According to DFT (PBE), rhombohedral ordered CdSe0.5Te0.5 (R-3m, No. 166) has a cell volume (hexagonal axes) of 314.1 Å³, a number of atoms in the cell of 12 and a volume per atom of 26.18 Å³.

According to r2SCAN meta-GGA, orthorhombic TiGe3O8 (Immm, No. 71) has a unit cell volume of 231.4 Å³, a number of formula units Z of 2 and a volume per atom of 9.640 Å³.